Simulation summary

Task: estimate the r2SCAN+U result for rhombohedral manganese tin fluoride MnSnF<sub>6</sub> (R-3, no. 148).
Answer: main component V<sub>zz</sub> of the EFG tensor at Mn -0.68 ×10²¹ V/m², η of the EFG at Mn 0.04, magnitude of C<sub>Q</sub>(Mn) 5.42 MHz, Mn NQR frequency ν<sub>NQR</sub> (highest line) 1.63 MHz, main component V<sub>zz</sub> of the EFG tensor at Sn -0.88 ×10²¹ V/m² and η of the EFG at Sn 0.01

Task: estimate the r²SCAN result for tetragonal cobalt zinc aluminum boride Co<sub>5</sub>Zn<sub>2</sub>AlB<sub>2</sub> (P4/mbm, no. 127).
Answer: ρλ product along the least favorable axis 24.9 ×10⁻¹⁶ Ω m²

Task: estimate the mBJ result for trigonal SrGe<sub>2</sub> (on the r2SCAN structure).
Answer: calculated E<sub>gap</sub> 0.00 eV

Q: What does PET-OMat-S (machine-learned potential) give for orthorhombic cobalt aluminum indium germanide Co<sub>4</sub>AlIn<sub>2</sub>Ge (Pmmm, no. 47)?
A: The mean atomic volume is 13.8 Å³ per atom.

Task: estimate the r²SCAN result for In at the Mo position in pyrochlore Y<sub>2</sub>Mo<sub>2</sub>O<sub>7</sub> (1 in 8).
Answer: lattice parameter along the a axis 10.29 Å, mean distance between the dopant and its 6 nearest neighbours 2.144 Å and per-atom volume change ΔV/V<sub>0</sub> 0.723 %

Task: estimate the r²SCAN result for trigonal manganese hexacyanoosmate(II) (P3̄1m, No. 162) (remark: without LO-TO splitting).
Answer: highest Γ-point phonon frequency 2150 cm⁻¹

Q: What does HSE give for rhombohedral potassium rhodium selenide KRhSe<sub>2</sub> (R-3m, no. 166) (+2% uniaxial strain along [0001])?
A: The mean strain normal to the load axis is -0.376 %.

Q: What does r²SCAN give for tetragonal intermetallic Y<sub>4</sub>Ir<sub>3</sub>Pd (P4/mmm, no. 123)?
A: The R(450 nm) is 35 %, the R(550 nm) is 48 %, the R(633 nm) is 60 % and the R(650 nm) is 62 %.